Simulation summary

We ran SevenNet-l3i5+D3(BJ) (machine-learned potential) on FeK<sub>2</sub>GeTe<sub>4</sub> (I-42m) (+1% uniaxial strain along [001]) and found that its lowest optical phonon at the zone centre (negative if imaginary) is 38.07 cm⁻¹.
When Hf2ZrS2Se4 (C2/m) (-1% biaxial strain in the (001) plane) is calculated with HSE06+D3(BJ), the lowest optical phonon at the zone centre (negative if imaginary) is 59.91 cm⁻¹.
We ran PET-MAD-S 1.6 (machine-learned potential) on Al<sub>4</sub>N<sub>3</sub>As (Pmm2) and found that its lowest optical phonon at the zone centre (negative if imaginary) is 152.8 cm⁻¹.
We ran EAM (force field) on D019 WCo3 (P63/mmc) (-3% uniaxial strain along [0001]) and found that its lowest optical phonon at the zone centre (negative if imaginary) is -95.82 cm⁻¹.
When Cu2CdGeS2Te2 (Fmm2) is calculated with DFT (PBEsol), the lowest optical phonon at the zone centre (negative if imaginary) is 42.53 cm⁻¹.
We ran PET-OMAD-S (machine-learned potential) on Au<sub>2</sub>SrAs<sub>2</sub> (I4/mmm) and found that its lowest optical phonon at the zone centre (negative if imaginary) is 21.56 cm⁻¹.
We ran DFT-LDA on CuCaO<sub>2</sub> (P4/mmm) (+3% biaxial strain in the (100) plane) and found that its lowest optical phonon at the zone centre (negative if imaginary) is 31.87 cm⁻¹.
When AlAgSiO<sub>4</sub> (I-4) is calculated with r2SCAN meta-GGA, the lowest optical phonon at the zone centre (negative if imaginary) is 82.17 cm⁻¹.
When CsSbTeO<sub>6</sub> (P312) is calculated with MACE-MPA-0 (machine-learned potential), the lowest optical phonon at the zone centre (negative if imaginary) is 37.72 cm⁻¹.
As measured, unstrained ZrO2 (tetragonal, P42/nmc) has a thermal conductivity of 3 W/(m K) (ceramic, yttria-stabilised (Y-TZP)) and a thermal conductivity of 2.5 W/(m K) (ceramic, 293 K, Y2O3-stabilised (Y-TZP)). We ran r2SCAN meta-GGA on t-ZrO<sub>2</sub> (+1.5% shear strain between [100] and [001]) and found that its lowest optical phonon at the zone centre (negative if imaginary) is 104.0 cm⁻¹, its mean lattice thermal conductivity at 300 K is 5.484 W/(m K), its lattice thermal conductivity across the c axis at 300 K is 6.135 W/(m K), its lattice thermal conductivity along the c axis at 300 K is 4.183 W/(m K) and its mean lattice thermal conductivity at 300 K with a single isotope of each element is 5.503 W/(m K).
We ran BEEF-vdW on ZrHf<sub>3</sub>O (Pm-3m) and found that its lowest optical phonon at the zone centre (negative if imaginary) is 111.2 cm⁻¹.
We ran PET-OMAD-S (machine-learned potential) on Ag<sub>3</sub>PdHf<sub>2</sub> (P4mm) and found that its lowest optical phonon at the zone centre (negative if imaginary) is 75.67 cm⁻¹.
We ran DFT (PBEsol) on Si<sub>2</sub>Ge<sub>3</sub>C (Imm2) (+0.75% shear strain between [010] and [100]) and found that its lowest optical phonon at the zone centre (negative if imaginary) is 88.72 cm⁻¹.
When NiBa<sub>4</sub>P (P2/m) is calculated with PET-OMat-S (machine-learned potential), the lowest optical phonon at the zone centre (negative if imaginary) is 44.80 cm⁻¹.
When TiPtAg (P4/nmm) is calculated with HSE06 hybrid DFT, the lowest optical phonon at the zone centre (negative if imaginary) is 75.83 cm⁻¹.
We ran HSE06 hybrid DFT on Ag<sub>3</sub>LiY<sub>2</sub>Ba<sub>2</sub> (I4mm) (-1.5% uniaxial strain along [001]) and found that its lowest optical phonon at the zone centre (negative if imaginary) is 46.06 cm⁻¹.
We ran PET-OMAD-S (machine-learned potential) on Mo<sub>7</sub>Nb (Cmmm) and found that its lowest optical phonon at the zone centre (negative if imaginary) is 158.0 cm⁻¹.
We ran PET-MAD-S 1.6+D3(BJ) (machine-learned potential) on BaCaH2O2At2 (Cm) and found that its lowest optical phonon at the zone centre (negative if imaginary) is 31.97 cm⁻¹.
When SnCu<sub>4</sub>SiS<sub>6</sub> (Cm) (-3.6% biaxial strain in the (001) plane) is calculated with PET-OMat-S (machine-learned potential), the lowest optical phonon at the zone centre (negative if imaginary) is 61.01 cm⁻¹.
We ran PET-OMAD-S (machine-learned potential) on ZnCsAs (P6<sub>3</sub>/mmc) and found that its lowest optical phonon at the zone centre (negative if imaginary) is 44.36 cm⁻¹, its mean lattice thermal conductivity at 300 K is 1.901 W/(m K), its lattice thermal conductivity across the c axis at 300 K is 2.445 W/(m K), its lattice thermal conductivity along the c axis at 300 K is 0.814 W/(m K) and its mean lattice thermal conductivity at 300 K with a single isotope of each element is 1.925 W/(m K).
We ran r2SCAN meta-GGA on GaIr<sub>2</sub>Zn (Fm-3m) (on the lattice of ZnCo2Ga) and found that its lowest optical phonon at the zone centre (negative if imaginary) is 213.4 cm⁻¹.
When Sr2CP2BrI (Cm) is calculated with DFT (PBEsol), the lowest optical phonon at the zone centre (negative if imaginary) is 35.40 cm⁻¹, the mean electronic relative permittivity is 5.311 and the long-wavelength refractive index (mean over directions) is 2.305.
We ran HSE06 hybrid DFT on Ta3Pt (Pm-3n) and found that its lowest optical phonon at the zone centre (negative if imaginary) is 52.10 cm⁻¹.
When MgCsSbCl<sub>6</sub> (P312) is calculated with DFT (PBEsol), the lowest optical phonon at the zone centre (negative if imaginary) is 31.13 cm⁻¹, the mean electronic relative permittivity is 2.997, the long-wavelength refractive index (mean over directions) is 1.731 and the birefringence (extraordinary less ordinary index) is -0.150.